Calculated properties

At the r2SCAN level, SrLaAuS<sub>3</sub> [Cmcm] shows an absolute value of the nuclear quadrupole coupling constant of lanthanum of 13.2 MHz and a maximum lanthanum nuclear quadrupole resonance (NQR) frequency of 2.67 MHz. At the r²SCAN+rVV10 level, C<sub>9</sub>H<sub>12</sub>BNO<sub>4</sub> [P2<sub>1</sub>] shows a mean Bader atomic volume of carbon of 9.2 Å3, a mean Bader atomic volume of hydrogen of 4.2 Å3, a mean Bader atomic volume of boron of 1.9 Å3, a mean Bader atomic volume of oxygen of 17.4 Å3 and a mean Bader atomic volume of nitrogen of 12.7 Å3. At the r²SCAN+rVV10 level, an I-42d CuAlTe<sub>2</sub>(110)/F-43m InAs(110) junction (remark: this method missed its lab check) shows a conduction band step from InAs to CuAlTe<sub>2</sub> of 1.83 eV. At the r²SCAN+rVV10 level, HfP<sub>2</sub>S<sub>7</sub> [Fddd] shows an energy separation ΔE to the next valence band of 0.01 eV. According to r2SCAN, FeIr<sub>3</sub> [Pm-3m] (remark: metallic, and in good metals electrons carry most of the heat) has an electronic thermal conductivity at 300 K from the Wiedemann–Franz law (PBEsol) of 37 W/mK, a ratio of bulk modulus to shear modulus of 1.89, a v<sub>l</sub> of 5.24 km/s, a shear-wave speed c<sub>s</sub> of 2.92 km/s, a Debye sound velocity v<sub>D</sub> of 3.25 km/s, a T<sub>Debye</sub> of 404 K and a minimum lattice contribution to the thermal conductivity of 1.1 W/mK. At the r2SCAN level, MgPd<sub>12</sub>Ga<sub>3</sub> [P4/mmm] shows a mean imaginary dielectric constant ε₂ due to interband transitions at wavelengths of 800 to 2500 nm of 38. At the HSE06, of the electrons alone, at long wavelengths level, Na3HfTaSi3O12 [Cc] shows a birefringence of 0.016 and an index of refraction (n) of 1.676. At the r2SCAN level, a (001)-oriented surface of K2NiF4-type Ca<sub>2</sub>SiO<sub>4</sub> shows an E<sub>vac</sub> − E<sub>VBM</sub> (semilocal DFT) of 4.08 eV and a surface semi-local DFT electron affinity (EA) of -0.85 eV.